First-principles data

| Formula | Space group | Method | Result |
|---|---|---|---|
| Zn2Co5SiB2 | P4/mbm, tetragonal | r²SCAN | unit cell volume 195.8 Å³; number of formula units Z 2 |
| GaLi3K2O4 | P2_1/c, monoclinic | r²SCAN | unit cell volume 489.2 Å³; number of atoms in the cell 40 |
| TiZrMgBaO6 | F-43m, cubic | GGA-PBEsol | unit cell volume 516.3 Å³; number of formula units Z 4 |
| AuTaSbS5 | P-1 | r2SCAN+rVV10 | unit cell volume (64 atoms) 1552 Å³ |
| Be5Si2N6 | Pmm2 | HSE | unit cell volume 98.93 Å³; number of atoms in the cell 13 |
| Pd8W | I4/mmm, tetragonal | r²SCAN | unit cell volume (Z = 2) 267.5 Å³ |
| orthorhombic TiY2O5 | Pnma, orthorhombic | r2SCAN+rVV10 | unit cell volume (32 atoms) 410.6 Å³; volume per atom 12.83 Å³ |
| orthorhombic perovskite samarium scandium oxide | - | LDA | unit cell volume (Z = 4) 242.6 Å³ |
| Au2MgO4 | I4_1/a, tetragonal | r²SCAN | unit cell volume 331.5 Å³; number of atoms in the cell 28; volume per atom 11.84 Å³ |
| AlGa2B3N2As4 | Cm, monoclinic | r²SCAN | unit cell volume 349.4 Å³; number of formula units Z 2 |
| Zn2CaP2 | P-3m1, trigonal | PET-OMAD-S (machine-learned potential) | unit cell volume (Z = 1) 92.51 Å³; volume per atom 18.50 Å³ |
| Bi7PdZr3 | Pnma, orthorhombic | r²SCAN | unit cell volume (44 atoms) 1144 Å³ |